DFT results

HSE06 run on ordered SrHf0.5Ti0.5O3 in Pc finished: volume of the unit cell = 256.6 Å³, number of atoms in the cell = 20
SevenNet-l3i5 (machine-learned potential) run on Sn2FeMgO6 in R3 finished: volume of the unit cell (hexagonal axes) = 358.2 Å³, number of formula units Z = 3
r2SCAN+rVV10 run on Sr2V3O18Se5 in Pnma finished: volume of the unit cell (Z = 4) = 1584 Å³, volume per atom = 14.14 Å³
PET-OMAD-S (machine-learned potential) run on Sr4GeSe5 in I4 finished: volume of the unit cell = 571.9 Å³, number of atoms in the cell = 20, volume per atom = 28.60 Å³
r2SCAN run on Ru7Mo in P-6m2 finished: volume of the unit cell = 110.0 Å³, number of formula units Z = 1
r2SCAN run on Pt9FeMo2 in P4/mmm finished: volume of the unit cell = 181.8 Å³, number of formula units Z = 1
r2SCAN run on Ru4Ga2Al2Si3 in Pcca finished: volume of the unit cell = 612.9 Å³, number of atoms in the cell = 44, volume per atom = 13.93 Å³
SevenNet-0 (machine-learned potential) run on B3N2P in Imm2 (remark: doubtful: it relaxed to a cell whose proportions differ from the given one's by over 8%) finished: volume of the unit cell (12 atoms) = 90.22 Å³
SevenNet-l3i5+D3(BJ) (machine-learned potential) run on TiScY2O6 in R-3 finished: volume of the unit cell (hexagonal axes) = 366.0 Å³, number of formula units Z = 3
SevenNet-l3i5 (machine-learned potential) run on Al4Pt9Cu3 in Amm2 finished: volume of the unit cell (Z = 2) = 464.5 Å³, volume per atom = 14.52 Å³
r2SCAN run on Ga2RhNiLa in P4/nmm finished: volume of the unit cell (10 atoms) = 179.4 Å³
r2SCAN run on MnAg2TeO6 in P-31c finished: volume of the unit cell (Z = 2) = 253.8 Å³, volume per atom = 12.69 Å³
r2SCAN run on clinoenstatite (magnesium metasilicate) finished: volume of the unit cell (40 atoms) = 415.2 Å³, volume per atom = 10.38 Å³
PBE run on Ni2Hf3Ge3 in Cmcm finished: volume of the unit cell = 516.8 Å³, number of formula units Z = 4, volume per atom = 16.15 Å³
r2SCAN run on IrRhPd in P-3m1 finished: volume of the unit cell = 85.55 Å³, number of atoms in the cell = 6, volume per atom = 14.26 Å³
PBE+D3(BJ) run on SnBaNaKO4 in P-1 finished: volume of the unit cell (16 atoms) = 266.5 Å³
PBEsol run on ScPb2BiO6 in Amm2 finished: volume of the unit cell (Z = 2) = 291.2 Å³
r2SCAN run on Na2KPO2S2 in C2 finished: volume of the unit cell = 314.2 Å³, number of atoms in the cell = 16
r2SCAN run on IrHfAs in Pnma finished: volume of the unit cell = 196.0 Å³, number of atoms in the cell = 12
PBEsol+SOC run on AgSc2Mg in Fm-3m finished: volume of the unit cell = 330.6 Å³, number of formula units Z = 4
vdW-DF-cx run on ZrHf2NbSi4 in Pmmm finished: volume of the unit cell (Z = 1) = 136.6 Å³
HSE06+D3(BJ) run on YMgNS in R-3m finished: volume of the unit cell (hexagonal axes) = 412.6 Å³, number of formula units Z = 6
r2SCAN run on Sr2As2O2TeSe2 in C2/m finished: volume of the unit cell (18 atoms) = 430.3 Å³
rev-vdW-DF2 run on SiTe (silicon monotelluride) in Imma finished: volume of the unit cell (Z = 4) = 248.7 Å³
rev-vdW-DF2 run on Ge2Sb2Te5 in Cm finished: volume of the unit cell = 587.0 Å³, number of formula units Z = 2, volume per atom = 32.61 Å³
r2SCAN+rVV10 run on HfZnF6 in R-3 finished: volume of the unit cell (hexagonal axes, Z = 3) = 319.2 Å³
LDA run on PdNi2Ge4 in R-3m finished: volume of the unit cell (hexagonal axes, 21 atoms) = 310.1 Å³, volume per atom = 14.77 Å³
MACE-MPA-0 (machine-learned potential) run on Mn2Co2Ni5 in C2/m finished: volume of the unit cell = 204.7 Å³, number of formula units Z = 2
PBE run on Ga4In2PAs5 in Pm finished: volume of the unit cell (Z = 1) = 301.5 Å³, volume per atom = 25.12 Å³
r2SCAN run on TiV3W2 in P-3m1 finished: volume of the unit cell (12 atoms) = 179.0 Å³, volume per atom = 14.92 Å³
AM05 run on MgHgSe2 in Pmn21 finished: volume of the unit cell = 209.7 Å³, number of formula units Z = 2, volume per atom = 26.21 Å³
HSE06 run on InAl5AsSb5 in P3m1 finished: volume of the unit cell = 350.1 Å³, number of atoms in the cell = 12